Calculations on CoIr in #62 with DFT-r2SCAN yield a net moment of 2.09 μB/formula unit. With DFT-r2SCAN, we obtain for stannite Cu2CdSiTe4 in I-42m a net moment of 0.00 μB/formula unit. Calculations on AgBeCl<sub>4</sub> in #82 with r2SCAN+rVV10 yield a total magnetic moment of 0.00 μB per formula unit. With DFT-r2SCAN, we obtain for Cu<sub>2</sub>WO<sub>4</sub> in #36 a total magnetization of 0.00 μB per formula unit. Calculations on EuRe<sub>4</sub>B<sub>4</sub> in #86 with DFT-r2SCAN yield a total spin moment of 6.78 μB per formula unit. With OFR2, we obtain for Fe<sub>3</sub>C (triiron carbide) in #182 a total magnetic moment of 6.2 μB per formula unit. With r2SCAN+U, we obtain for BaMoF<sub>5</sub> in #15 a total magnetic moment of 0.00 μB per formula unit. Calculations on LiCa2Mg in Fm-3m with DFT-r2SCAN yield a magnetic moment per formula unit of 0.00 μB.